Calculated properties

At the MACE-MPA-0 (machine-learned potential) level, wurtzite BP (space group P63mc) shows a unit cell volume (Z = 2) of 47.14 Å³ and a volume per atom of 11.79 Å³.
According to DFT-r2SCAN, Al3Rh6Fe (space group P21/m) has a unit cell volume of 269.4 Å³ and a number of formula units Z of 2.
At the LAK level, MgLiKS2 (space group I-4m2) shows a unit cell volume of 221.6 Å³ and a number of atoms in the cell of 10.
At the r²SCAN+rVV10 level, Mg9Zn2O10(OH)F (space group R-3m) shows a unit cell volume (hexagonal axes) of 1329 Å³ and a number of atoms in the cell of 144.
According to DFT-PBEsol, PtCoY2B (space group P4/mmm) has a unit cell volume (5 atoms) of 89.60 Å³.
According to DFT-r2SCAN, NaCa2AlSe4 (space group Pmn21) has a unit cell volume (16 atoms) of 407.4 Å³.
At the r²SCAN+rVV10 level, MnScS2 (space group P4/mmm) shows a unit cell volume (4 atoms) of 69.57 Å³.
At the optB86b-vdW level, ZnMg3O4 (space group P4/mmm) shows a unit cell volume of 76.43 Å³ and a number of formula units Z of 1.
At the DFT-r2SCAN level, TiCr2GeSe6 (space group Fdd2) shows a unit cell volume of 1761 Å³ and a number of atoms in the cell of 80.
According to DFT-r2SCAN, CuAg5O2Te (space group P4/mmm) (remark: doubtful: it relaxed to a cell whose proportions differ from the given one's by over 8%) has a unit cell volume (9 atoms) of 177.0 Å³ and a volume per atom of 19.67 Å³.
At the DFT-r2SCAN level, Rh4ZrMg2Ge (space group P4/mmm) shows a unit cell volume (Z = 1) of 119.7 Å³.
At the DFT-PBE level, GaAl3Sc4In2Y2N12 (space group C2) shows a unit cell volume of 554.7 Å³ and a number of formula units Z of 2.
According to DFT (LDA), FeNbAs (space group F-43m) has a unit cell volume of 174.5 Å³ and a number of atoms in the cell of 12.
According to DFT-HSE06, ZnTl2GeTe4 (space group I-42m) has a unit cell volume (16 atoms) of 506.4 Å³.
At the GFN1-xTB (tight binding) level, ordered In0.75Al0.25N (space group R-3m) shows a unit cell volume (hexagonal axes) of 320.4 Å³, a number of atoms in the cell of 24 and a volume per atom of 13.35 Å³.
At the PBE+U level, Cr2LaSr2O7 (space group I4mm) shows a unit cell volume of 309.1 Å³, a number of atoms in the cell of 24 and a volume per atom of 12.88 Å³.
According to PET-OMAD-S (machine-learned potential), GaIn2Te3 (space group P-3m1) has a unit cell volume of 165.0 Å³, a number of atoms in the cell of 6 and a volume per atom of 27.50 Å³.
At the WC level, Cu4CdCa (space group F-43m) shows a unit cell volume (Z = 4) of 363.9 Å³.
According to DFT-r2SCAN, Nb7Li7O8S6 (space group P3) has a unit cell volume of 357.6 Å³, a number of atoms in the cell of 28 and a volume per atom of 12.77 Å³.
At the DFT-PBEsol level, MnCo2CuGe2 (space group P-3m1) shows a unit cell volume of 71.81 Å³ and a number of formula units Z of 1.
According to DFT-HSE06, BAl4P4As (space group R3m) has a unit cell volume (hexagonal axes, 30 atoms) of 575.1 Å³.
At the BEEF-vdW level, L12 Au3Pt (space group Pm-3m) shows a unit cell volume of 71.52 Å³ and a number of atoms in the cell of 4.
According to PET-OMat-S (machine-learned potential), ordered InP0.75As0.25 (space group P3m1) has a unit cell volume (8 atoms) of 217.8 Å³.
At the DFT-r2SCAN level, V4MgS8 (space group P-1) shows a unit cell volume of 238.4 Å³ and a number of formula units Z of 1.